DFT results

According to rVV10, TaMnCrS6 (space group Cm) (remark: another spin order may be lower) has a magnetic moment per formula unit of 5.89 μB.